| formula | space group | theory | remark | formation enthalpy [eV per atom] |
|---|---|---|---|---|
| tetragonal PtAu₂In | I4̄m2, #119 | mBEEF | - | -0.22 |
| tetragonal BaSrTe₂ | P4/mmm, #123 | HSE06 | - | -1.98 |
| tetragonal Sr₂AgAu₃Ga₄ | P4̄m2, #115 | r²SCAN | - | -0.57 |
| monoclinic AuAgBr₅ | C2/m, #12 | SG4 | doubtful: it includes the strain energy of another functional's geometry | -0.23 |